crystal  symmetry  functional  result
SnSiC2  P-4m2  MS2  unit cell volume 51.53 Å³; number of formula units Z 1; volume per atom 12.88 Å³
Cr3Si-type Mo3Al  -  PBEsol  unit cell volume (8 atoms) 119.2 Å³
Nb4Ge2BC  P312  r²SCAN  unit cell volume 350.0 Å³; number of formula units Z 3
ScZrSnC  P6_3mc  r²SCAN  unit cell volume (8 atoms) 145.0 Å³; volume per atom 18.13 Å³
CaRhO3  Cmcm  SevenNet-l3i5 (machine-learned potential)  unit cell volume 231.0 Å³; number of atoms in the cell 20
Cs3PuNb2O8  P-3m1  r²SCAN  unit cell volume (Z = 1) 296.5 Å³
Li2SO4·H2O  P1  r²SCAN  unit cell volume (10 atoms) 101.8 Å³
TiNiGe  Pnma  r²SCAN  unit cell volume 164.5 Å³; number of atoms in the cell 12
In5GaAs6  P31m  PET-OMAD-S (machine-learned potential)  unit cell volume (Z = 1) 327.2 Å³
CePd2BiSb  P4/nmm  r²SCAN  unit cell volume 237.5 Å³; number of atoms in the cell 10; volume per atom 23.75 Å³
P4Te3  R-3m  rVV10  unit cell volume (hexagonal axes, Z = 3) 508.3 Å³
YCrO3  R-3c  MACE-MPA-0 (machine-learned potential)  unit cell volume (hexagonal axes) 344.9 Å³; number of formula units Z 6
AgAuIn2Te4  I-42m  PBEsol  unit cell volume 524.8 Å³; number of atoms in the cell 16
Cd2Zn2SeTe3  P3m1  r²SCAN  unit cell volume 242.4 Å³; number of atoms in the cell 8
RbErZnSe3  Cmcm  r²SCAN  unit cell volume 682.8 Å³; number of atoms in the cell 24
YZn12  I4/mmm  r²SCAN  unit cell volume 392.1 Å³; number of formula units Z 2
Li4B3N3Te2  P321  HSE06+D3  unit cell volume 179.0 Å³; number of atoms in the cell 12; volume per atom 14.92 Å³
AlGaN2  P3m1  PBE  unit cell volume 89.57 Å³; number of atoms in the cell 8
NaTi4Ta5C8Sb2  R-3m  r²SCAN  unit cell volume (hexagonal axes) 771.6 Å³; number of atoms in the cell 60; volume per atom 12.86 Å³
Cs2Mg2SbBi  P4mm  PET-OMat-S (machine-learned potential)  unit cell volume 232.5 Å³; number of atoms in the cell 6; volume per atom 38.75 Å³
SnGe  I-4m2  GFN1-xTB (tight binding)  unit cell volume 80.03 Å³; number of formula units Z 2; volume per atom 20.01 Å³
Y4Hf3ZrP4  C2/m  HISS  unit cell volume 495.9 Å³; number of atoms in the cell 24; volume per atom 20.66 Å³
BaCa3BiTe2Br  Immm  HSE06  unit cell volume 570.9 Å³; number of atoms in the cell 16
Ca3N2  P63/mmc  r²SCAN  unit cell volume 189.5 Å³; number of atoms in the cell 10